First-principles data

| formula | space group | system | theory | remark | result |
|---|---|---|---|---|---|
| tetragonal Y4ThN4 | I4/m, #87 | - | Eliashberg theory (on r2SCAN's linear response, with PBEsol's spin-orbit correction) | - | λ × mean-squared phonon energy from r2SCAN (SOC correction included, if any) 462 meV²; logarithmic average phonon frequency ω_log 25.0 meV |
| monoclinic iridium diphosphide | P21/c, #14 | O substitutional on P (O_P), site 4e at 0.34 0.62 0.13 | r2SCAN with HSE06 band edges | further charges may be stable | ZPL energy for hole capture by the 0 charge state 0.78 eV; relaxation energy for hole capture in charge state 0 0.13 eV; mean phonon energy E_ph for capture of a hole by the 0 charge state 35 meV; lower-bound estimate of the Huang–Rhys parameter S for hole trapping in charge state 0 3.7; classical barrier ΔE_b for non-radiative hole capture in the 0 charge state 0.80 eV; peak photon energy emitted if hole capture by the 0 charge state is radiative 0.65 eV |